Simulation summary

Ga5AlSb3As3 (P3m1)
functional: PET-OMAD-S (machine-learned potential)
frequency of the lowest Γ-point optical mode (negative values denote imaginary frequencies): 30.43 cm⁻¹

LaPdMnGe2 (I-4m2, No. 119), (110) biaxial strain, ε = +1%
functional: DFT-PBEsol
frequency of the lowest Γ-point optical mode (negative values denote imaginary frequencies): 72.08 cm⁻¹

LaCu4In (F-43m, No. 216), (001) biaxial strain, ε = -2%
functional: PET-OMat-S (machine-learned potential)
frequency of the lowest Γ-point optical mode (negative values denote imaginary frequencies): 98.50 cm⁻¹

VRu2Cd (Fm-3m, No. 225), at 10 gigapascals
functional: PET-MAD-S 1.6 (machine-learned potential)
frequency of the lowest Γ-point optical mode (negative values denote imaginary frequencies): 174.5 cm⁻¹

Nb4Mo3Pt (Pmmm), +4.5% biaxial strain in the (001) plane
functional: DFT-HSE06
frequency of the lowest Γ-point optical mode (negative values denote imaginary frequencies): 67.96 cm⁻¹

Cd4ZnSSe4 (R3m)
functional: DFT-r2SCAN
frequency of the lowest Γ-point optical mode (negative values denote imaginary frequencies): 24.97 cm⁻¹

HfTiMoPd (P4mm)
functional: DFT-PBEsol
frequency of the lowest Γ-point optical mode (negative values denote imaginary frequencies): 102.6 cm⁻¹
ρph(300 K) in the ab plane: 18.07 μΩ·cm
c-axis electron-phonon resistivity at 300 K: 24.95 μΩ·cm
λep: 0.393
electron mean free path λ (300 K): 7.432 nm

LiH4WNS4 (I-4, No. 82)
functional: r²SCAN+D3(BJ)
frequency of the lowest Γ-point optical mode (negative values denote imaginary frequencies): -167.9 cm⁻¹

TaMoSi2P2 (P4mm, No. 99)
functional: DFT-PBEsol
frequency of the lowest Γ-point optical mode (negative values denote imaginary frequencies): 139.7 cm⁻¹

TiAlH6 (R-3), on the lattice of CrAlH6
functional: DFT-PBEsol
frequency of the lowest Γ-point optical mode (negative values denote imaginary frequencies): -357.2 cm⁻¹

ordered Mg0.2Hg0.8S0.8Se0.2 (R3m, No. 160), (0001) biaxial strain, ε = -0.8%
functional: CHGNet 0.3.0 (machine-learned potential)
frequency of the lowest Γ-point optical mode (negative values denote imaginary frequencies): 16.05 cm⁻¹

ZnGaAlS2O2 (C2, No. 5), (001) biaxial strain, ε = -1%
functional: DFT-HSE06
frequency of the lowest Γ-point optical mode (negative values denote imaginary frequencies): 109.1 cm⁻¹

K2SrSnS4 (I-42m, No. 121), (001) biaxial strain, ε = -1.5%
functional: DFT-r2SCAN
frequency of the lowest Γ-point optical mode (negative values denote imaginary frequencies): 69.53 cm⁻¹
mean clamped-ion dielectric constant: 4.288
static refractive index n(0) averaged over directions: 2.071
refractive index difference ne − no: 0.074

SbGa3P4 (P3m1, No. 156)
functional: DFT-PBEsol
frequency of the lowest Γ-point optical mode (negative values denote imaginary frequencies): -31.08 cm⁻¹

Ta2W3CN4 (P-6m2)
functional: DFT-PBEsol
frequency of the lowest Γ-point optical mode (negative values denote imaginary frequencies): 70.29 cm⁻¹
ρph(300 K) in the ab plane: 100.0 μΩ·cm
c-axis electron-phonon resistivity at 300 K: 186.5 μΩ·cm
λep: 1.468
electron mean free path λ (300 K): 1.690 nm

MgZrNi4 (F-43m, No. 216)
functional: DFT-PBEsol
frequency of the lowest Γ-point optical mode (negative values denote imaginary frequencies): 116.8 cm⁻¹
λep: 0.118
electron mean free path λ (300 K): 9.329 nm

Zr3Sn (P63/mmc)
functional: DFT-r2SCAN
frequency of the lowest Γ-point optical mode (negative values denote imaginary frequencies): 52.15 cm⁻¹

BeO (beryllium oxide) (P42/mnm, No. 136), (001) biaxial strain, ε = -0.5%
functional: PET-OMAD-S+D3(BJ) (machine-learned potential)
frequency of the lowest Γ-point optical mode (negative values denote imaginary frequencies): 146.7 cm⁻¹

Be3HgS4 (P-43m, No. 215)
functional: DFT (LDA)
frequency of the lowest Γ-point optical mode (negative values denote imaginary frequencies): 88.99 cm⁻¹

LuCuSi (P63/mmc, No. 194)
functional: PET-OMAD-S (machine-learned potential)
frequency of the lowest Γ-point optical mode (negative values denote imaginary frequencies): -73.75 cm⁻¹

Cd3Zn3S2Te4 (Cm, No. 8), (001) biaxial strain, ε = +1.5%
functional: DFT-HSE06
frequency of the lowest Γ-point optical mode (negative values denote imaginary frequencies): 28.47 cm⁻¹

ordered Hg0.8Zn0.2Se0.2Te0.8 (R3m, No. 160)
functional: N12
frequency of the lowest Γ-point optical mode (negative values denote imaginary frequencies): 17.55 cm⁻¹

ordered Si0.5Ge0.125Sn0.375 (Cm, No. 8), -2% [100] uniaxial strain
functional: SevenNet-l3i5 (machine-learned potential)
frequency of the lowest Γ-point optical mode (negative values denote imaginary frequencies): 72.48 cm⁻¹

CdThF6 (Fm-3m, No. 225), keeping the CaThF6 lattice
functional: r²SCAN+D3(BJ)
frequency of the lowest Γ-point optical mode (negative values denote imaginary frequencies): 39.95 cm⁻¹
mean clamped-ion dielectric constant: 1.965
static refractive index n(0) averaged over directions: 1.402
refractive index difference ne − no: 0.000